B4 magnesium selenide by r2SCAN+rVV10 with HSE06 band edges -> p-type limit of E_F − E_V 0.33 eV, E_C − E_F at the n-type dopability limit -0.61 eV
In3AlO6 (R-3, rhombohedral) by r2SCAN with HSE06 band edges -> p-type limit of E_F − E_V 0.94 eV, E_C − E_F at the n-type dopability limit -1.38 eV
BiIn2GaS6 (P2_1/m, monoclinic) by r2SCAN+rVV10 with HSE06 band edges -> p-type limit of E_F − E_V 0.81 eV, E_C − E_F at the n-type dopability limit 0.32 eV
monoclinic GaAlO3 (C2/m) by r2SCAN with HSE06 band edges (remark: only lower bounds) -> p-type limit of E_F − E_V 0.62 eV, E_C − E_F at the n-type dopability limit 0.25 eV
Ca5Al2Sb6 (Pbam) by r2SCAN+rVV10 with HSE06 band edges -> p-type limit of E_F − E_V -0.55 eV, E_C − E_F at the n-type dopability limit -0.39 eV
Cs2C2O4 (cesium oxalate) (P2_1/c, monoclinic) by r2SCAN with HSE06 band edges (remark: only lower bounds) -> p-type limit of E_F − E_V 1.51 eV, E_C − E_F at the n-type dopability limit 2.55 eV
AsS (arsenic monosulfide) (Pbcn, orthorhombic) by r2SCAN+rVV10 with HSE06 band edges -> p-type limit of E_F − E_V -0.42 eV, E_C − E_F at the n-type dopability limit 0.18 eV
Sb2O3 (Pccn) by r2SCAN with HSE06 band edges -> p-type limit of E_F − E_V 1.24 eV, E_C − E_F at the n-type dopability limit 0.93 eV
CoGeTe (Pbca, orthorhombic) by r2SCAN with HSE06 band edges -> p-type limit of E_F − E_V -0.01 eV, E_C − E_F at the n-type dopability limit -0.24 eV
Ba2Sc2(B2O5)(BO3)2 (C2/c) by r2SCAN with HSE06 band edges (remark: only lower bounds) -> p-type limit of E_F − E_V 0.79 eV
AgP15 (P-1, triclinic) by r2SCAN+rVV10 with HSE06 band edges -> p-type limit of E_F − E_V -0.06 eV, E_C − E_F at the n-type dopability limit 0.38 eV
In2AsP (P-4m2) by r2SCAN+rVV10 with HSE06 band edges -> p-type limit of E_F − E_V -0.53 eV, E_C − E_F at the n-type dopability limit -1.05 eV